First-principles data

Calculations on Lu2SiAt2 [R-3m] with r²SCAN+rVV10 yield a hole mass (in the ab plane) of 0.42 m_e and a hole mass (along c) of 4.9 m_e.
Calculations on Ca10As6O27C [P1] with DFT-HSE06 yield a calculated band gap of 5.67 eV.
With r²SCAN with spin–orbit coupling, we obtain for p-type conduction in Ca5B3O9F [Cm] a highest power factor over relaxation time (300 K) of 11 ×10¹⁰ W/(m K² s), a highest power factor over relaxation time (600 K) of 13 ×10¹⁰ W/(m K² s) and a highest power factor over relaxation time (900 K) of 12 ×10¹⁰ W/(m K² s).
Calculations on Ni4ErMg [F-43m] with PET-OMat-S (machine-learned potential) yield a lowest optical phonon at the zone centre (negative if imaginary) of 132.7 cm⁻¹.
Calculations on Tl2Rb3CsF6 [C2/m] with DFT-r2SCAN yield an energy above hull of 26 meV/atom, a cohesive energy of 3.54 eV/atom, a density of 5.50 g/cm³ and a formation energy with spin-orbit coupling of -2.483 eV/atom.
With DFT-r2SCAN, we obtain for Ca4AsPO [I4mm] a largest shear thickness coupling k2 of 1.9 %, a largest clamped film e31f of 0.34 C/m² and a largest harvesting figure of 0.55 GPa.
With r²SCAN+U and HSE06, we obtain for TiFeO3 [Cc] a largest shear thickness coupling k2 of 30.1 %, a largest clamped film e31f of 2.46 C/m² and a largest harvesting figure of 21.2 GPa.
With DFT-r2SCAN, we obtain for Rh3Ta2Ca [P4/mmm] a states at Fermi level with spin-orbit coupling of 0.88 per eV per atom and a cohesive energy with spin-orbit coupling of 5.94 eV/atom.